Calculated properties

Li4Mn3Fe3Sb2O16 [P1] by r2SCAN+U → density-of-states mass of conduction electrons 3.6 m₀, Nc at 300 K 1.7e+20 cm^-3, energy difference from the first conduction band to the next with the same spin 0.04 eV, exchange splitting between the conduction band minima of the two spin channels 1.30 eV, hole effective mass mh* 3.7 m₀, hole DOS effective mass 2.6 m₀
AuSrBa3 [Pm-3m] by r2SCAN meta-GGA → compression modulus 16 GPa
CsN2O6 [C2/c] by r2SCAN meta-GGA → ΔHf -0.6 eV atom⁻¹
Pd2Pt4Au [C2/m] by r2SCAN meta-GGA → colour parameter L* 89, redness (a*) 0.00, CIELAB yellow-blue coordinate b* 4, C* (CIELAB color) 4